Computed values

When ZrW2N3 (space group Cm) is calculated with PBEsol, the volume of the conventional unit cell is 127.4 Å³ and the number of formula units Z is 2.
We ran r2SCAN on C14 MgCo2 (space group P63/mmc) and found that its volume of the conventional unit cell (12 atoms) is 158.3 Å³.
When SrMoO4 (space group I41/amd) is calculated with PBEsol, the volume of the conventional unit cell is 395.7 Å³ and the number of atoms in the cell is 24.
We ran HISS on NaAuZn2Sn (space group I4mm) and found that its cell volume V is 208.3 Å³, its number of formula units Z is 2 and its volume per atom is 20.83 Å³.
When orthorhombic TiNiSi (space group Pnma) is calculated with MACE-MPA-0 (machine-learned potential), the cell volume (12 atoms) is 159.2 Å³.
When Mn2SiO4 (dimanganese silicate) (space group Fd-3m) is calculated with PET-OMat-S (machine-learned potential) (remark: not the ground state), the unit cell volume is 608.1 Å³, the number of atoms in the cell is 56 and the volume per atom is 10.86 Å³.
When Cu2CdSnO4 (space group P-3m1) is calculated with PBEsol, the unit-cell volume is 115.8 Å³ and the number of atoms in the cell is 8.
When Ir2Si3Te3 (space group R-3) is calculated with r²SCAN+rVV10, the volume of the conventional unit cell (hexagonal axes) is 2064 Å³, the number of formula units Z is 12 and the volume per atom is 21.50 Å³.
We ran r²SCAN+rVV10 on Nd4ZnTe3 (space group Pm-3m) and found that its cell volume (Z = 1) is 247.0 Å³.
When Ti3Cu3SiGe2 (space group P-62m) is calculated with r²SCAN+D3(BJ), the unit-cell volume is 124.2 Å³ and the number of atoms in the cell is 9.
We ran SevenNet-0 (machine-learned potential) on CoRu2Pd3 (space group R32) and found that its unit cell volume (hexagonal axes) is 256.5 Å³ and its number of formula units Z is 3.
We ran PBEsol on B3AlP2As2 (space group R3m) and found that its unit cell volume (hexagonal axes, Z = 3) is 342.9 Å³.
When Co2P5O16 (space group P2/c) is calculated with r2SCAN, the volume of the conventional unit cell is 576.4 Å³ and the number of formula units Z is 2.
We ran r2SCAN on Sn3Si5 (space group P-43m) and found that its unit cell volume is 201.7 Å³ and its number of atoms in the cell is 8.
When RhPdAs (space group P4/nmm) is calculated with HSE06, the conventional cell volume (Z = 2) is 91.98 Å³.
We ran PBE on Al3P2As (space group P3m1) and found that its unit-cell volume is 130.7 Å³ and its number of atoms in the cell is 6.
When ScGaN2 (space group C2/m) is calculated with PET-OMat-S (machine-learned potential), the unit cell volume is 172.1 Å³ and the number of atoms in the cell is 16.
We ran SOGGA on Nb4B2SnS (space group P-6m2) and found that its conventional cell volume is 118.3 Å³ and its number of atoms in the cell is 8.
We ran PBEsol on La7RePt2 (space group Cmc21) and found that its unit cell volume (40 atoms) is 1143 Å³.
We ran r2SCAN on SnBiSe3 (space group P21/m) and found that its volume of the conventional unit cell is 294.4 Å³, its number of atoms in the cell is 10 and its volume per atom is 29.44 Å³.
When Ag2HgSnTe4 (space group P3m1) is calculated with r²SCAN+rVV10, the unit-cell volume (8 atoms) is 239.0 Å³.
When TlYSnBr6 (space group P-31c) is calculated with r²SCAN+rVV10, the unit-cell volume is 655.7 Å³ and the number of formula units Z is 2.
We ran PBEsol on NdCoAsO (space group P4/nmm) and found that its conventional cell volume (Z = 2) is 123.4 Å³.
When MnFeO3 (space group R3) is calculated with HSE06, the unit cell volume (hexagonal axes, 30 atoms) is 304.4 Å³ and the volume per atom is 10.15 Å³.